DFT results

r2SCAN predicts that the 99Ru nuclear gamma resonance (NGR) spectrum of Ga$_{2}$RhRuY in I$\bar{4}$m2, No. 119 has a Ru Mössbauer shift δ (w.r.t. Ru metal) of -0.41 mm/s, a quadrupolar coupling constant at the Ru nucleus of 0.54 mm/s, an EFG tensor eigenvalue V$_{zz}$ for Ru of 6.99 ×10²¹ V/m² and a η$_{Q}$(Ru) of 0.00.
r2SCAN gives the 99Ru nuclear gamma resonance (NGR) spectrum of Eu$_{2}$H$_{6}$Ru in Fm$\bar{3}$m, No. 225 a Ru Mössbauer shift δ (w.r.t. Ru metal) of -0.18 mm/s and a quadrupolar coupling constant at the Ru nucleus of 0.00 mm/s.